r2SCAN gives BaB2C2 (I4/mcm) a rigidity modulus of 85.9 GPa, a Young's modulus of 210 GPa, a Poisson's ratio (μ) of 0.22, a crystallographic density Dx of 4.57 g cm⁻³, a bulk modulus under hydrostatic loading of 115 GPa and an elastic anisotropy (universal index) of 1.6. r2SCAN predicts that TiTaW2 (F-43m) has a reflectance (λ = 450 nm) of 49 %, a reflectance (λ = 550 nm) of 52 %, a reflectance (λ = 633 nm) of 50 % and a reflectance (λ = 650 nm) of 49 %. r2SCAN gives Sr5Nb4O15 (P-3c1) a rigidity modulus of 66.5 GPa, a Young's modulus of 171 GPa, a Poisson's ratio (μ) of 0.28, a crystallographic density Dx of 5.45 g cm⁻³, a bulk modulus under hydrostatic loading of 130 GPa and an elastic anisotropy (universal index) of 0.39. Measurements on Sr5Nb4O15 (phase not stated) find a density of 5.49 g/cm³ (from XRD lattice parameters). r2SCAN gives LaNiPtAl2 (P4/nmm) a spectral width of the hyperbolic regime of 0.00 eV and a ⟨ε2^inter⟩ (800–2500 nm) of 38. r2SCAN+rVV10 with HSE06 band edges gives P63/mmc scandium oxysulfide (0001) with a P63mc aluminum nitride (0001)A overlayer an Ev(AlN) - Ev(Sc2O2S) of -1.50 eV and an Ec(AlN) - Ec(Sc2O2S) of 0.90 eV. r2SCAN gives Mo5As4 (I4/m) (remark: metallic, and in good metals electrons carry most of the heat) an electronic part of the thermal conductivity at 300 K derived from the electrical resistivity via the W–F law of 16 W/(m K), a bulk/shear modulus ratio of 1.79, a longitudinal wave speed cL of 5.77 km/s, a transverse acoustic velocity of 3.26 km/s, a vm of 3.63 km/s, a Debye temperature of 421 K and a κph,min of 1.0 W/(m K). r2SCAN predicts that Mg3Au2 (I4/mmm) has a λ at the reflectance dip of 620 nm and a reflectance at the dip minimum of 80 %. r2SCAN+rVV10 predicts that CdZn(CN2)2 (P-4m2) has a crystallographic density Dx of 3.72 g cm⁻³, a formation energy with respect to competing phases of 65 meV/atom and a cohesive energy per atom of 4.75 eV atom⁻¹. r2SCAN predicts that In2Si2S3O3 (P1) has a static dielectric constant of 11.3. PBEsol gives Cs2RbIrO6 (Fm-3m) a computed Eg of 0.50 eV. r2SCAN with HSE06 band edges gives F vacancy in La(CO3)F (P-62m) (site 1a at 0 0 0, in the growth that favours it most) (remark: The perfect crystal gains by a distortion that a defect or a carrier set off in another calculation, so it is probably unstable at 0 K, and these numbers are for the undistorted form; From another starting structure this defect rearranged the whole cell, so a lower form exists, its energies are upper limits, and its levels may be wrong) a defect formation energy at mid-gap of 0.83 eV. r2SCAN predicts that CaNi2Pt (R-3m) has a 3d orbital population per Ni atom (occupied states) of 8.9, a band center ε_3d − EF of occupied Ni states of -1.66 eV, a 5d orbital population per Pt atom (occupied states) of 9.2 and a band center ε_5d − EF of occupied Pt states of -3.36 eV. r2SCAN gives NaCl-type dysprosium arsenide a bulk modulus B0 of 84 GPa. r2SCAN+U gives Al2VF9 (P-3m1) a ΔHf of -3.63 eV atom⁻¹. PBE0 predicts that the Sn_Zn–Ag_Zn pair in B4 zinc oxide has an E(+1/+2) - E_VBM of 0.77 eV. r2SCAN predicts that Hf3Rh2Zn3 (P-62m) has a bare plasma frequency ωpl of 3.64 eV, an rms Fermi velocity ⟨v_F²⟩^(1/2) of 4.17 ×10⁵ m/s, a figure of merit ρ0λ of 16.7 ×10⁻¹⁶ Ω m², a plasma frequency along the direction where it is lowest of 3.04 eV, a maximum plasma energy ħω_p of 4.61 eV and a resistivity scaling figure of merit ρλ for the best axis of 11.5 ×10⁻¹⁶ Ω m². HSE06 predicts that Pt16BiP (C2/m) has a DOS near EF (about ±0.4 eV) of 0.642 states/eV per atom. PBEsol predicts that rhombohedral BiAlO3 (biaxially strained by +2.4% in the (11-20) plane) has a V/N of 11.4 Å3/atom. r2SCAN gives Fe3CoGa (Cm) a bulk modulus B0 of 165 GPa. r2SCAN gives ZnGaAlSe4 (I-4) a largest squared electromechanical coupling factor for thickness-shear vibration of 0.2 %, a largest effective e31 of a substrate-clamped film of 0.10 C m⁻² and a maximum energy harvesting figure of merit of 0.12 GPa. r2SCAN gives MgFeRh2 (Fm-3m) a bulk modulus B0 of 172 GPa. r2SCAN+rVV10 gives RbEuGaTe3 (Cmcm) a magnetic moment of 0.00 μB per atom. PET-MAD-S 1.6 (machine-learned potential) predicts that Ag3TiF7 (R3m) has a minimum optical phonon frequency ω_min at the Γ point (imaginary modes negative) of 63.04 cm^-1. r2SCAN gives ScCuSi (Pnma) a bulk modulus B0 of 121 GPa. HSE06 gives LiY2MoO6 (P21/c) a computed Eg of 1.78 eV. r2SCAN predicts that VCr2B4 (Immm) has an elastic constant C11 of 586 GPa, an elastic constant C12 of 100 GPa, an elastic constant C13 of 99.6 GPa, an elastic constant C22 of 359 GPa, an elastic constant C23 of 87.7 GPa and an elastic constant C33 of 546 GPa. r2SCAN gives Cu8Ga2Al (C2/m) a √⟨u²⟩ per Cartesian component for Cu at 0 K of 0.044 angstrom, a √⟨u²⟩ per Cartesian component for Ga at 0 K of 0.042 angstrom and a √⟨u²⟩ per Cartesian component for Al at 0 K of 0.051 angstrom. r2SCAN gives pyrochlore bismuth iridate an average net Bader charge per Bi atom of 2.00 e, an average net Bader charge per Ir atom of 1.77 e and an average net Bader charge per O atom of -1.07 e. r2SCAN predicts that La6RuGe2 (P-62m) has a ρλ figure of merit along the worst transport axis of 34.1 ×10⁻¹⁶ Ω m². r2SCAN + spin-orbit coupling predicts that electrons in CdSb2O6 (P-31m) has a Seebeck coefficient S at T = 300 K and doping concentration 1e+18 cm⁻³ of -325 μV/K, a Seebeck coefficient S at T = 300 K and doping concentration 1e+19 cm⁻³ of -145 μV/K and a Seebeck coefficient S at T = 300 K and doping concentration 1e+20 cm⁻³ of -39 μV/K. r2SCAN gives AgPdP2O7 (C2) a computed Eg^dir of 0.31 eV. PET-OMat-S (machine-learned potential) gives the point defect Nb_Zr in cubic barium zirconate (1 in every 8 substituted) an energy of substitution of 2.39 eV.